When tetragonal Ni15ZnSi4 in P4/mmm is calculated with r2SCAN, the per-atom electron population of the occupied Ni(3d) states is 8.9, the centre of gravity of the occupied Ni 3d states with respect to the Fermi energy is -2.15 eV, the per-atom electron population of the occupied Zn(3d) states is 10, the centre of gravity of the occupied Zn 3d states with respect to the Fermi energy is -7.21 eV, the per-atom electron population of the occupied Si(3p) states is 3.0 and the centre of gravity of the occupied Si 3p states with respect to the Fermi energy is -5.11 eV.
We ran r²SCAN+rVV10 on BaMnZnP in P4/nmm and found that its per-atom electron population of the occupied P(3p) states is 4.5 and its centre of gravity of the occupied P 3p states with respect to the Fermi energy is -3.77 eV.
We ran r2SCAN on orthorhombic BaPd5Sb3 in Cmcm and found that its per-atom electron population of the occupied Ba(5p) states is 6.0, its centre of gravity of the occupied Ba 5p states with respect to the Fermi energy is -13.99 eV, its per-atom electron population of the occupied Pd(4d) states is 9.4, its centre of gravity of the occupied Pd 4d states with respect to the Fermi energy is -3.20 eV, its per-atom electron population of the occupied Sb(5s) states is 1.6 and its centre of gravity of the occupied Sb 5s states with respect to the Fermi energy is -10.02 eV.
We ran r²SCAN+rVV10 on rhombohedral Sn3As2Te2S4 in R-3m and found that its per-atom electron population of the occupied Sn(5s) states is 1.9, its mean energy of the filled tin 5s states measured from the valence band edge is -6.00 eV, its per-atom electron population of the occupied Sn(5p) states is 1.7, its per-atom electron population of the occupied As(4s) states is 1.9, its mean energy of the filled arsenic 4s states measured from the valence band edge is -11.02 eV and its per-atom electron population of the occupied As(4p) states is 2.9.